Computed values

Task: estimate the HSE06 result for strontium nitride hydride in R3m, rhombohedral.
Answer: unit-cell volume (hexagonal axes, 12 atoms) 240.5 Å³

Q: What does r2SCAN+rVV10 give for ScInSe$_2$ in R-3m, rhombohedral?
A: The volume of the conventional unit cell (hexagonal axes) is 300.1 Å³ and the number of formula units Z is 3.

Task: estimate the r2SCAN result for TlMnO$_2$ in P-1, triclinic.
Answer: unit cell volume (Z = 6) 429.6 Å³

Task: estimate the r2SCAN result for Ce$_2$HfO$_6$ in P-3m1, trigonal.
Answer: cell volume V (9 atoms) 112.0 Å³

Q: What does mBEEF give for ordered KMgP$_{0.5}$As$_{0.5}$ in P4mm, tetragonal?
A: The volume of the conventional unit cell is 155.0 Å³, the number of atoms in the cell is 6 and the volume per atom is 25.83 Å³.

Task: estimate the r2SCAN result for TiTa$_3$C in P2$_1$/m, monoclinic.
Answer: unit cell volume 1217 Å³, number of atoms in the cell 80 and volume per atom 15.21 Å³

Q: What does PET-OMat-S (machine-learned potential) give for Mn$_2$Pd$_6$Ag in C2/m, monoclinic (remark: not the ground state)?
A: The cell volume V is 278.5 Å³ and the number of formula units Z is 2.

Q: What does PET-OMAD-S (machine-learned potential) give for TaNb$_2$AsBi$_2$ in Imm2, orthorhombic?
A: The volume of the conventional unit cell is 497.4 Å³ and the number of formula units Z is 4.

Task: estimate the r2SCAN result for V2Mn3Au in P63/mmc.
Answer: cell volume V 153.1 Å³, number of formula units Z 2 and volume per atom 12.76 Å³

Task: estimate the HSE12 result for CaScCu$_2$Al$_2$ in P-3m1, trigonal.
Answer: unit cell volume 117.6 Å³ and number of formula units Z 1

Task: estimate the SevenNet-0 (machine-learned potential) result for Nb$_2$CoCuAl$_4$ in R-3m, rhombohedral.
Answer: volume of the unit cell (hexagonal axes) 354.4 Å³ and number of atoms in the cell 24

Task: estimate the PBE0 result for ZnHg$_2$SeTe$_2$ in P3m1, trigonal.
Answer: conventional cell volume (6 atoms) 186.8 Å³

Q: What does HSE06 give for CaIrGe$_2$ in R-3m, rhombohedral?
A: The volume of the conventional unit cell (hexagonal axes) is 233.6 Å³ and the number of formula units Z is 3.

Task: estimate the r2SCAN result for Ga$_4$N$_2$PAs in Cm, monoclinic.
Answer: cell volume V 258.1 Å³ and number of atoms in the cell 16

Q: What does PBEsol give for GaAl5P6 in C222?
A: The unit cell volume (Z = 2) is 489.9 Å³.

Q: What does HSEsol give for TiZrCr in Imma, orthorhombic?
A: The unit cell volume is 195.3 Å³, the number of atoms in the cell is 12 and the volume per atom is 16.28 Å³.

Task: estimate the MACE-MPA-0 (machine-learned potential) result for Ba$_2$AgAuO$_4$ in C2/m, monoclinic.
Answer: unit cell volume 299.0 Å³ and number of formula units Z 2

Q: What does r2SCAN give for YScZr6Cu4 in Amm2?
A: The unit cell volume is 476.6 Å³ and the number of formula units Z is 2.

Task: estimate the r2SCAN result for Cs$_2$CrH$_5$ in P4/mmm, tetragonal.
Answer: unit cell volume 167.0 Å³, number of atoms in the cell 8 and volume per atom 20.88 Å³

Task: estimate the r2SCAN result for Ca$_2$NbNi$_3$As$_4$ in P-4m2, tetragonal.
Answer: unit cell volume (Z = 1) 172.4 Å³

Q: What does PBE give for MgNiSb in Pnma?
A: The unit cell volume is 224.0 Å³ and the number of formula units Z is 4.

Q: What does r2SCAN+SOC give for La$_2$AuZnSi$_2$ in P-6m2, hexagonal?
A: The volume of the conventional unit cell (Z = 1) is 138.6 Å³.

Q: What does PBE give for NaAg$_3$Cl$_4$ in P-43m, cubic?
A: The volume of the conventional unit cell is 226.5 Å³, the number of formula units Z is 1 and the volume per atom is 28.31 Å³.

Task: estimate the r2SCAN result for Ba2CrNpO6 in P4/mmm.
Answer: unit cell volume (10 atoms) 145.6 Å³

Q: What does LDA give for NaMgAs in P4/nmm, tetragonal?
A: The volume of the conventional unit cell is 130.7 Å³, the number of formula units Z is 2 and the volume per atom is 21.79 Å³.

Q: What does r2SCAN+rVV10 give for tellurium(VI) oxide in R-3, rhombohedral?
A: The unit cell volume (hexagonal axes) is 329.5 Å³, the number of atoms in the cell is 24 and the volume per atom is 13.73 Å³.

Q: What does B3LYP give for BaSrBiInO$_6$ in F-43m, cubic?
A: The unit-cell volume (Z = 4) is 607.2 Å³ and the volume per atom is 15.18 Å³.

Task: estimate the r2SCAN+rVV10 result for Mo$_3$Sb$_4$Te$_3$ in Im-3m, cubic.
Answer: volume of the conventional unit cell (Z = 4) 898.4 Å³

Q: What does PBEsol give for Sc$_3$Mn$_2$CuPb$_3$ in Amm2, orthorhombic?
A: The unit cell volume is 360.7 Å³, the number of atoms in the cell is 18 and the volume per atom is 20.04 Å³.

Task: estimate the PBEsol result for Pb2SnTiO6 in R3m.
Answer: unit cell volume (hexagonal axes) 389.2 Å³ and number of atoms in the cell 30

Task: estimate the MACE-MPA-0 (machine-learned potential) result for CuPt-ordered In$_{0.5}$Ga$_{0.5}$P.
Answer: unit-cell volume (hexagonal axes, 12 atoms) 286.6 Å³

Task: estimate the r2SCAN result for BaVAsO$_6$ in P-31c, trigonal.
Answer: volume of the conventional unit cell 247.7 Å³, number of formula units Z 2 and volume per atom 13.76 Å³